- MgZnTe2 (space group R3m): r2SCAN+rVV10 and r2SCAN (remark: signs depend on the cell's orientation) e$_{15}$ -0.05 C m⁻², e$_{22}$ -0.02 C m⁻², e$_{31}$ -0.04 C m⁻², e$_{33}$ 0.04 C m⁻²